DFT results

compound; symmetry; case; theory; remark; result
CoGaMn2; F-43m, #216; (111) plane strained biaxially by +2.4%; r²SCAN; -; "density of states within about 0.2 eV of the Fermi level 0.410 states/eV per atom; mean Fermi velocity 4.538 10⁵ m/s; spin polarisation near the Fermi level 6.63 %; largest spin moment on one atom 3.700 μB; energy relative to the unstrained cell 14.91 meV/atom; mean in-plane stress, positive in tension 7.457 GPa"
As3In4S; I-42m, #121; -; r²SCAN+rVV10; -; volume 29 Å³/atom
C2Hf2V; R-3m, #166; -; PET-OMat-S (machine-learned potential); -; lowest optical phonon at the zone centre (negative if imaginary) 88.05 cm⁻¹
CsF6KPu; P-31c, #163; -; r²SCAN+U; -; "energy above hull 69 meV/atom; density 4.00 g/cm³"
monolayer WSSe (S side down) on Nb(110); -; -; r²SCAN+rVV10; -; "unrelaxed work of separation 1.685 J/m²; spacing 2.253 Å; work function of the contact 4.728 eV; change of vacuum level on adding the sheet -0.830 eV"
AgSi3Sr2Zn4; P-4m2, #115; -; r²SCAN; metallic, and in good metals electrons carry most of the heat; "bulk over shear modulus 1.81; longitudinal sound speed 4.78 km/s; transverse sound speed 2.70 km/s; mean sound speed 3.00 km/s; Debye temperature 333 K; minimum lattice thermal conductivity 0.78 W/(m K)"
Bi2SiO5 (100) grown on GdTaO4 (001); -; -; r²SCAN+rVV10; -; shortest distance across 2.16 Å
BaHHgSb; P3m1, #156; -; r²SCAN+rVV10 shifted to the HSE06 gap; -; "refractive index at long wavelengths 3.74; electronic permittivity 14.0; refractive index at 589 nm 3.63; birefringence at long wavelengths 1.013; birefringence at 589 nm 0.134; onset of direct absorption at 1 per μm 0.55 eV"
MnN3Sr2; Cmce, #64; -; r²SCAN; -; "electron density of states mass 1.6 m_e; effective density of conduction states at 300 K 5.2e+19 per cm³; distance to the next conduction band of its spin 0.02 eV; hole mass 2.0 m_e; hole density of states mass 3.6 m_e; effective density of valence states at 300 K 1.7e+20 per cm³"
wurtsalt N2ZnZr; P3m1, #156; native N interstitial, assuming phase equilibrium with the bulk decomposition products; r²SCAN with HSE06 band edges; further charges may be stable; formation energy with Fermi level in mid gap 3.20 eV
MoZn4Zr5; P4/mmm, #123; -; r²SCAN; -; "mean Bader charge (Zr) 1.11 e; mean Bader charge (Mo) -1.26 e; mean Bader charge (Zn) -1.07 e"
(131)-oriented O2ZnZr4 surface; Cmcm, #63; -; r²SCAN; -; surface energy 1.6 J/m2
(010)-oriented Bi4CaY3 surface; P2/c, #13; film thickness 8.8 Å; HSEsol; -; density of states within about 0.2 eV of the Fermi level 0.315 states/eV per atom
CuGa2Rh4V; P4/mmm, #123; -; r²SCAN + spin-orbit coupling; -; "orbital moments (spins along c, V) 0.006 μB; orbital moments (spins along a, V) -0.003 μB"
ZrAgSn2; P4/nmm; -; r²SCAN; -; "width of hyperbolic range 0.00 eV; mean interband ε2 from 800 to 2500 nm 32"
(0001)-oriented I3LiPb surface; P-3, #147; -; r²SCAN; -; surface energy 0.0 J/m2
amorphous Zn53Hf17Sn16In14 oxide; -; -; r²SCAN+rVV10; a learned potential made the glass; "Cahill-Pohl minimum thermal conductivity at 300 K 0.96 W/(m K); Cahill-Pohl minimum thermal conductivity at high temperature 1.1 W/(m K); longitudinal speed of sound 5.17 km/s; transverse speed of sound 2.56 km/s"
TlCr(SeO4)2; P-3; -; r²SCAN; -; mean spins with what they induce (Cr) 3 μB
K3Pm3Se8Th; R-3m, #166; -; HSE; 4f levels left out; calculated band gap 2.7 eV
AgBiO5V; C2/c, #15; -; r²SCAN; -; "electrons per atom (filled shells, V 3d) 3.0; band centre from the Fermi level (filled shells, V 3d) -4.35 eV; electrons per atom (filled shells, O 2p) 4.9; band centre from the Fermi level (filled shells, O 2p) -3.43 eV"
NbTaTiW; F-43m, #216; -; r²SCAN; -; "mean Bader basin volume (Ti) 11.0 Å³; mean Bader basin volume (Ta) 18.3 Å³; mean Bader basin volume (Nb) 16.5 Å³; mean Bader basin volume (W) 22.6 Å³"
KNdTe4; P4/nbm; -; r²SCAN+rVV10; -; "rms displacement at 298 K (K, c) 0.135 Å; rms displacement at 298 K (K, perpendicular to c) 0.164 Å; rms displacement at 298 K (Nd, c) 0.128 Å; rms displacement at 298 K (Nd, perpendicular to c) 0.101 Å; rms displacement at 298 K (Te, c) 0.135 Å; rms displacement at 298 K (Te, perpendicular to c) 0.112 Å"
BiKMn; P4/nmm, #129; -; r²SCAN+rVV10; -; "mean phonon frequency (K) 113 cm-1; mean phonon frequency (Mn) 140 cm-1; mean phonon frequency (Bi) 74 cm-1"
Br2NbS2; P-1, #2; T/K = 300; r²SCAN+rVV10; -; "frequency below which heat is carried (50%) 44 cm-1; frequency below which heat is carried (90%) 97 cm-1"
LaRhS3; Pnma; -; HSE; -; "calculated least direct gap 1.28 eV; calculated band gap with spin-orbit coupling 1.28 eV"
P2SrZn2; P-3m1, #164; holes; r²SCAN + spin-orbit coupling; The undoped crystal's own electrons and holes change the coefficient by 10 μV/K or more up to 10¹⁸ per cm³ at 900 K, and the second set's often at heavier doping and lower temperature too. Those values hang on the gap, and on giving electrons and holes the same relaxation time. r2SCAN usually makes a gap too narrow. HSE06 gives these bands a gap of 1.45 eV; "Seebeck coefficient at 600 K (doping 1e+18 per cm³) 558 μV/K; Seebeck coefficient at 600 K (doping 1e+19 per cm³) 362 μV/K; Seebeck coefficient at 600 K (doping 1e+20 per cm³) 183 μV/K; Seebeck coefficient at 600 K (doping 1e+21 per cm³) 67 μV/K"
F9K3Li2Pt; P-3m1, #164; -; r²SCAN; -; "mean Bader basin volume (K) 18.2 Å³; mean Bader basin volume (Li) 3.1 Å³; mean Bader basin volume (Pt) 11.9 Å³; mean Bader basin volume (F) 14.6 Å³"
amorphous C60H40 at 1.812 g/cm³; -; -; r²SCAN+rVV10; a learned potential made the glass; pressure 5.6 GPa
GeS; P4/nmm, #129; -; HSE06+BSE; -; median energy of the optical transitions 2.312 eV
Ag4SrZn; P-6m2, #187; -; r²SCAN; -; "shear modulus 24.9 GPa; Young's modulus 66.7 GPa; Poisson ratio 0.34; density 7.67 g/cm³; hydrostatic bulk modulus 68.6 GPa; universal anisotropy index 0.09"
Mo2SSe2Te; Pm, #6; (001) plane strained biaxially by -2%; r²SCAN+D3(BJ); without LO-TO splitting; highest zone-center phonon frequency 412 cm-1
Cu3O8P2; R3, #146; -; r²SCAN+U; -; "nearest neighbours (P–O) 1.47 Å; nearest neighbours (Cu–O) 1.91 Å"